- Zr6NiSn2 [P-62m]: r²SCAN density 7.23 g cm⁻³, E_hull (compound itself excluded from the hull) -6 meV/atom, cohesive energy (E_coh) 5.52 eV atom⁻¹, density of states at the Fermi level 0.82 per eV per atom
- AlB2-type TiB2 [P6/mmm], -4.5% biaxial strain in the (0001) plane, other dimensions held: r²SCAN density of electronic states g(E) within roughly 0.2 eV on either side of the Fermi level 0.108 states/eV per atom, polarization-averaged intraband plasma energy 4.211 eV, in-plane Drude plasma frequency 4.243 eV, bare c-axis plasma frequency ω_p,c 4.145 eV, direction-averaged ρλ 20.75 10⁻¹⁶ Ω m², resistivity–mean free path product in the basal plane 20.04 10⁻¹⁶ Ω m²